r²SCAN gives Bi6IrO12 (R-3) a MFP below which phonons contribute 50% of κ$_{lat}$ at 300 K (r²SCAN, BTE) of 15.7 nm and a 4ph scattering rate Γ$_{4ph}$ normalised by the total rate for heat-carrying modes at 300 K (BTE with r2SCAN force constants) of 13.4 %.

r²SCAN predicts that ordered In$_{0.5}$Al$_{0.5}$O (#166) has a MFP below which phonons contribute 50% of κ$_{lat}$ at 300 K (r²SCAN, BTE) of 49.8 nm, a 4ph scattering rate Γ$_{4ph}$ normalised by the total rate for heat-carrying modes at 300 K (BTE with r2SCAN force constants) of 9.4 % and a relative increase in r²SCAN κ$_{lat}$ at T = 300 K on removing phonon-isotope scattering of 0.2 %.

r²SCAN gives TiSi$_2$O$_6$ (#15) a MFP below which phonons contribute 50% of κ$_{lat}$ at 300 K (r²SCAN, BTE) of 29.6 nm and a 4ph scattering rate Γ$_{4ph}$ normalised by the total rate for heat-carrying modes at 300 K (BTE with r2SCAN force constants) of 14.0 %.

r2SCAN+rVV10 gives Cs$_2$NpO$_4$ (#139) a MFP below which phonons contribute 50% of κ$_{lat}$ at 300 K (r²SCAN, BTE) of 13.2 nm and a 4ph scattering rate Γ$_{4ph}$ normalised by the total rate for heat-carrying modes at 300 K (BTE with r2SCAN force constants) of 8.8 %.